- PbSn (space group Pmma, No. 51): DFT (PBEsol) cell volume (Z = 2) 151.5 Å³
- BaGe3 (space group I4/mmm, No. 139): r²SCAN+rVV10 cell volume (Z = 8) 773.4 Å³
- Cs2Sb4O7 (space group P-1, No. 2): DFT (r2SCAN) cell volume 587.6 Å³, number of atoms in the cell 26
- Y2CuO4 (space group I4/mmm): PET-OMat-S (machine-learned potential) cell volume 175.8 Å³, number of formula units Z 2
- NbTiS3Te (space group P3m1): rVV10 cell volume 130.6 Å³, number of atoms in the cell 6
- Ti3Se4 (space group P63/m, No. 176): DFT (r2SCAN) cell volume (Z = 2) 305.3 Å³
- Y2MnNiPb2 (space group P-4m2, No. 115): DFT (PBEsol) cell volume (Z = 1) 133.9 Å³
- TaMo5 (space group P4/mmm, No. 123): DFT (PBE) cell volume 96.99 Å³, number of atoms in the cell 6
- Rb2AgCaI5 (space group Cmc21): r²SCAN+rVV10 cell volume 1432 Å³, number of atoms in the cell 36
- rock-salt KBr (space group Fm-3m, No. 225): rVV10 cell volume (Z = 4) 281.5 Å³
- Rh6Sn3B2Bi2 (space group P-62m, No. 189): DFT (r2SCAN) cell volume 219.1 Å³, number of formula units Z 1
- Si3CGe2 (space group Imm2, No. 44): PET-MAD-S 1.6 (machine-learned potential) cell volume (Z = 2) 202.5 Å³
- CaCr2Se4 (space group Imma, No. 74): DFT (r2SCAN) cell volume 631.4 Å³, number of formula units Z 4, volume per atom 22.55 Å³
- Na2AgAl3O6 (space group C2/m, No. 12): DFT (PBEsol) cell volume 237.2 Å³, number of atoms in the cell 24
- YRuIr (space group Imma, No. 74): PET-OMat-S (machine-learned potential) cell volume (Z = 4) 215.6 Å³
- ZrO2 (space group Pca21): SevenNet-0 (machine-learned potential) cell volume 141.4 Å³, number of formula units Z 4